DFT results

According to PBEsol+DMFT, ZrRuIr2 (space group P4/mmm) has an electronic specific heat coefficient of 11.544 mJ/(mol K²).

According to r2SCAN+U, Co2Pd2O7 (space group Fd-3m) has a heat capacity C$_v$ at 50 K of 23 J/(mol K), a heat capacity C$_v$ at 100 K of 77 J/(mol K), a heat capacity C$_v$ at 200 K of 161 J/(mol K), a heat capacity C$_v$ at 298 K of 206 J/(mol K), a heat capacity C$_v$ at 600 K of 253 J/(mol K) and a heat capacity C$_v$ at 1000 K of 266 J/(mol K).

According to r²SCAN, Rh$_3$Sb (space group P6$_3$/mmc) has an E$_{hull}$ of 61 meV atom⁻¹, an atomization energy per atom of 4.94 eV/atom, a DOS at E$_F$ of 0.71 per eV per atom, a Sommerfeld constant without mass enhancement of 6.72 mJ/(mol K²), a density of 11.8 g/cc and a ΔH$_f$ (incl. SOC) of -0.213 eV/atom.

At the PBEsol+DMFT level, γ-TiAl (space group P4/mmm) (-3% uniaxial strain along [001]) shows an electronic specific heat coefficient of 5.742 mJ/(mol K²).

According to r²SCAN, CuMg$_3$PdY$_3$Zn (space group P$\bar{6}$) has an E$_{hull}$ of 3 meV atom⁻¹, an atomization energy per atom of 3.40 eV/atom, a DOS at E$_F$ of 0.76 per eV per atom, a Sommerfeld constant without mass enhancement of 16.11 mJ/(mol K²) and a density of 4.85 g/cc.

At the r²SCAN level, La$_2$MgSr (space group P4mm) shows an E$_{hull}$ of 72 meV atom⁻¹, an atomization energy per atom of 2.84 eV/atom, a DOS at E$_F$ of 1.04 per eV per atom, a Sommerfeld constant without mass enhancement of 9.84 mJ/(mol K²) and a density of 4.22 g/cc.

According to PBEsol+DMFT, B$_6$Mo$_2$W (space group R$\bar{3}$m) has an electronic specific heat coefficient of 8.307 mJ/(mol K²).

At the PBEsol+DMFT level, AgCrZr$_2$ (space group P4/mmm) (-2% biaxial strain in the (001) plane) shows an electronic specific heat coefficient of 12.488 mJ/(mol K²).

At the r²SCAN level, B$_4$CrEr (space group Pbam) shows an E$_{hull}$ of 0.0 meV atom⁻¹, a DOS at E$_F$ of 0.04 per eV per atom, a Sommerfeld constant without mass enhancement of 0.48 mJ/(mol K²), a density of 7.54 g/cc and a net non-4f magnetic moment of 0.00 μB per formula unit.

At the r²SCAN level, NiPd4AlAs (space group P4/mmm) shows an E$_{hull}$ of 35 meV atom⁻¹, an atomization energy per atom of 4.45 eV/atom, a DOS at E$_F$ of 0.17 per eV per atom, a Sommerfeld constant without mass enhancement of 2.73 mJ/(mol K²) and a density of 9.46 g/cc.

According to r²SCAN, Sr2Pt3InSn4 (space group P-4m2) has an E$_{hull}$ of 46 meV atom⁻¹, an atomization energy per atom of 4.35 eV/atom, a DOS at E$_F$ of 0.38 per eV per atom, a Sommerfeld constant without mass enhancement of 8.9 mJ/(mol K²), a density of 9.31 g/cc and a ΔH$_f$ (incl. SOC) of -0.725 eV/atom.

According to r²SCAN, TaVWRu (space group F-43m) has an E$_{hull}$ of 72 meV atom⁻¹, an atomization energy per atom of 6.96 eV/atom, a DOS at E$_F$ of 0.31 per eV per atom, a Sommerfeld constant without mass enhancement of 2.88 mJ/(mol K²), a density of 14.21 g/cc and a ΔH$_f$ (incl. SOC) of -0.227 eV/atom.

According to r²SCAN, BaCu$_2$GeS$_4$ (space group P3$_1$21) has a vibrational entropy at 50 K of 31.2 J/(mol K), a vibrational entropy at 100 K of 91.2 J/(mol K), a vibrational entropy at 200 K of 191.2 J/(mol K), a vibrational entropy at 298 K of 261.6 J/(mol K), a vibrational entropy at 600 K of 395.2 J/(mol K) and a vibrational entropy at 1000 K of 495.2 J/(mol K).

At the PBEsol+DMFT level, HfO$_2$TiZr$_2$ (space group Pm) (Pm order with 62% unlike pairs) shows an electronic specific heat coefficient of 4.632 mJ/(mol K²).

At the r²SCAN level, Ba2Pd6GaAl (space group R-3m) shows an E$_{hull}$ of 84 meV atom⁻¹, an atomization energy per atom of 4.17 eV/atom, a DOS at E$_F$ of 0.09 per eV per atom, a Sommerfeld constant without mass enhancement of 2.1 mJ/(mol K²) and a density of 7.66 g/cc.

At the r²SCAN level, KRhF6 (space group R-3) shows a heat capacity C$_v$ at 50 K of 52.8 J/(mol K), a heat capacity C$_v$ at 100 K of 96.0 J/(mol K), a heat capacity C$_v$ at 200 K of 143.2 J/(mol K), a heat capacity C$_v$ at 298 K of 166.4 J/(mol K), a heat capacity C$_v$ at 600 K of 189.6 J/(mol K) and a heat capacity C$_v$ at 1000 K of 196.0 J/(mol K).

According to r2SCAN+rVV10, amorphous Zr50Bi25W25 oxide (remark: a learned potential made the glass) has a lattice vibrational entropy at 300 K of 2.65 k_B per atom and a ZPE of 66.2 meV atom⁻¹.

According to r2SCAN+rVV10, TaVW2S8 (space group Pmm2) has an E$_{hull}$ of 40 meV atom⁻¹, an atomization energy per atom of 5.55 eV/atom, a DOS at E$_F$ of 0.28 per eV per atom, a Sommerfeld constant without mass enhancement of 8.0 mJ/(mol K²), a density of 6.47 g/cc and a ΔH$_f$ (incl. SOC) of -0.988 eV/atom.

At the PET-OMAD-S (machine-learned potential) level, Au$_2$InPd (space group P4/mmm) shows a wavenumber of the lowest-lying optical phonon at the Brillouin zone centre (negative if imaginary) of 73.65 cm⁻¹, a direction-averaged CLTE at 300 K of 15.88 ppm/°C, an overall Grueneisen parameter (T = 300 K) of 2.899, a C$_p$ at 300 K of 101.76 J/(mol K) and an entropy S at T = 298.15 K of 183.80 J/(mol K).

At the PBEsol+DMFT level, FeB2 (space group P6/mmm) (on the lattice of AlB2) shows an electronic specific heat coefficient of 24.561 mJ/(mol K²).

At the r2SCAN+rVV10 level, Ge$_3$SSe$_3$Y$_8$ (space group R$\bar{3}$m) shows an E$_{hull}$ of 68 meV atom⁻¹, an atomization energy per atom of 5.48 eV/atom, a DOS at E$_F$ of 0.33 per eV per atom, a Sommerfeld constant without mass enhancement of 11.9 mJ/(mol K²) and a density of 5.23 g/cc.

At the PBEsol+DMFT level, CCrV (space group P3m1) shows an electronic specific heat coefficient of 4.830 mJ/(mol K²).

According to PBEsol+DMFT, CN$_2$V$_2$Zr (space group Imm2) has an electronic specific heat coefficient of 12.468 mJ/(mol K²).

According to r²SCAN, ScZrNiPt (space group F-43m) has an E$_{hull}$ of 107 meV atom⁻¹, an atomization energy per atom of 5.79 eV/atom, a DOS at E$_F$ of 0.77 per eV per atom, a Sommerfeld constant without mass enhancement of 7.28 mJ/(mol K²), a density of 9.41 g/cc and a ΔH$_f$ (incl. SOC) of -0.776 eV/atom.